When NiB2O4 in I-42d is calculated with r²SCAN+U, the total magnetization per formula unit is 1.3 μB.
When Mg2Zr5O12 in P-1 is calculated with r2SCAN, the total magnetization per formula unit is 0.00 μB.
We ran r2SCAN on Y3Bi2Te in I4/mmm and found that its total magnetization per formula unit is 0.00 μB.
We ran r2SCAN on SrCaZn4N4 in P-3m1 and found that its total magnetization per formula unit is 0.00 μB.
We ran r²SCAN+rVV10 on Rb2CuRhBr6 in P-3m1 and found that its total magnetization per formula unit is 0.00 μB.
When RbRa27In24OSe19 in Cm is calculated with r2SCAN, the total magnetization per formula unit is 0.00 μB.
When AcSbTe3Se in P4mm is calculated with r²SCAN+rVV10, the total magnetization per formula unit is 0.00 μB.
We ran LDA on Ba2TaOsO6 in P4/mmm (remark: doubtful) and found that its total magnetization per formula unit is 0.01 μB.
When hexagonal Ce3Al is calculated with vdW-DF2, the total magnetization per formula unit is 3.37 μB.
We ran r²SCAN+rVV10 on Zr3Pt in Pm-3n and found that its total magnetization per formula unit is 0.00 μB.
We ran r2SCAN on MnNi3Pd in I4mm (remark: another spin order may be lower) and found that its total magnetization per formula unit is 6.34 μB.
When Ag2RhSiSe5 in P-1 is calculated with r²SCAN+rVV10 (remark: the magnetic order is undecided), the total magnetization per formula unit is 0.08 μB.
We ran r2SCAN on Fe3Ir in Fm-3m and found that its total magnetization per formula unit is 9.58 μB.
When MnRu5Ga4 in P4/mmm is calculated with WC (remark: other calculations of this phase find no net moment), the total magnetization per formula unit is 2.18 μB.
When β-SnWO4 is calculated with PBEsol, the total magnetization per formula unit is 0.00 μB.
When Li7Hf14N18 in P-31m is calculated with r2SCAN, the total magnetization per formula unit is 0.00 μB.
When Ta8WOsSb2 in P4mm is calculated with r²SCAN+rVV10, the total magnetization per formula unit is 0.00 μB.
We ran PBEsol on LaMnSi2 in Cmcm (remark: the magnetic order is undecided) and found that its total magnetization per formula unit is 1.82 μB.
We ran r2SCAN on Fe2NiPt5 in Pbam and found that its total magnetization per formula unit is 10.0 μB.
When AcHO in Pnma is calculated with r2SCAN, the total magnetization per formula unit is 0.00 μB.
When Hf2Mn4Al3 in P-3m1 is calculated with MN15-L (remark: another spin order may be lower), the total magnetization per formula unit is 10.99 μB.
When Cu2CoO3 in Pmmn is calculated with SCAN (remark: doubtful; other calculations of this phase find no net moment), the total magnetization per formula unit is 1.28 μB.
When Y3Ir2Ge3 in Cmcm is calculated with r2SCAN, the total magnetization per formula unit is 0.00 μB.
When Ru2RhCo4Ni in P4/mmm is calculated with rVV10 (remark: another spin order may be lower), the total magnetization per formula unit is 5.18 μB.
We ran PBEsol on AcThBiTe in P4/mmm and found that its total magnetization per formula unit is 0.00 μB.
We ran r²SCAN+rVV10 on Mg3GaN in Pm-3m and found that its total magnetization per formula unit is 0.00 μB.
When Sm2Sn2O7 in Fd-3m is calculated with r2SCAN (remark: 4f moments left out), the total magnetization per formula unit is 0.00 μB.
When Mg2MnPt3 in P4/mmm is calculated with r2SCAN, the total magnetization per formula unit is 0.00 μB.
We ran WC on Fe2Co2PdPtMnNi in R3m (remark: another spin order may be lower) and found that its total magnetization per formula unit is 13.77 μB.
We ran r2SCAN on Co5Ir in Pmmn and found that its total magnetization per formula unit is 10.43 μB.
When PbTiBr6 in R-3 is calculated with r²SCAN+rVV10, the total magnetization per formula unit is 0.00 μB.
When TaWO5 in C2/c is calculated with r²SCAN+rVV10, the total magnetization per formula unit is 0.00 μB.